Calculated properties

## amorphous Si71Ca29 oxynitride with 61% N
r2SCAN meta-GGA results
remark: a learned potential made the glass
ε(0): 10.1

## AlYHfON glass (17.6 at.% Al, 13.4 at.% Y, 10.9 at.% Hf, 37.8 at.% O and 20.3 at.% N)
r2SCAN meta-GGA results
remark: a learned potential made the glass
ε(0): 15.6

## indium zirconium gallium oxide glass (Zr/(In+Zr+Ga) = 0.12, Ga/(In+Zr+Ga) = 0.07)
r2SCAN meta-GGA results
remark: a learned potential made the glass
ε(0): 18.898

## amorphous Al69La31 oxide
r2SCAN meta-GGA results
remark: a learned potential made the glass
ε(0): 13.887

## amorphous Sc37Al36Hf27 oxide
r2SCAN meta-GGA results
remark: a learned potential made the glass
ε(0): 14.860

## indium gallium zinc tungsten oxide glass (Ga/(In+Ga+Zn+W) = 0.17, Zn/(In+Ga+Zn+W) = 0.13, W/(In+Ga+Zn+W) = 0.1)
r2SCAN meta-GGA results
remark: a learned potential made the glass
ε(0): 14.973

## SiCN glass (atomic ratio Si:C:N = 60:22:18, density 2.381 g/cm³)
r2SCAN meta-GGA results
remark: a learned potential made the glass
ε(0): 12.387

## Ge–Te–Se glass (26 at.% Ge, 40 at.% Te and 34 at.% Se)
r2SCAN meta-GGA results
remark: a learned potential made the glass
ε(0): 13.9

## hafnium silicon magnesium oxide glass (Si/(Hf+Si+Mg) = 0.24, Mg/(Hf+Si+Mg) = 0.19)
r2SCAN meta-GGA results
remark: a learned potential made the glass
ε(0): 13.305

## tantalum titanium niobium tellurium oxide glass (Ta/(Ta+Ti+Nb+Te) = 0.14, Ti/(Ta+Ti+Nb+Te) = 0.11, Nb/(Ta+Ti+Nb+Te) = 0.07)
r2SCAN meta-GGA results
remark: a learned potential made the glass
ε(0): 23.1

## AlSiBON glass (33.3 at.% Al, 6.8 at.% Si, 2.6 at.% B, 37.3 at.% O and 20.1 at.% N)
r2SCAN meta-GGA results
remark: a learned potential made the glass
ε(0): 8.679

## SiAlON glass (31.9 at.% Si, 9 at.% Al, 22.4 at.% O and 36.6 at.% N)
r2SCAN meta-GGA results
remark: a learned potential made the glass
ε(0): 8.019

## hafnium silicon aluminum yttrium oxide glass (Si/(Hf+Si+Al+Y) = 0.25, Al/(Hf+Si+Al+Y) = 0.22, Y/(Hf+Si+Al+Y) = 0.22)
r2SCAN meta-GGA results
remark: a learned potential made the glass
ε(0): 12.534

## amorphous Ta63Zr37 oxide
r2SCAN meta-GGA results
remark: a learned potential made the glass
ε(0): 21.418

## zirconium germanium hafnium oxide glass (Zr₀.₄₄Ge₀.₃₇Hf₀.₁₉O₂)
r2SCAN meta-GGA results
remark: a learned potential made the glass
ε(0): 15.082

## Ge–Se–S glass (10 at.% Ge, 76 at.% Se and 14 at.% S)
r2SCAN meta-GGA results
remark: a learned potential made the glass
ε(0): 7.447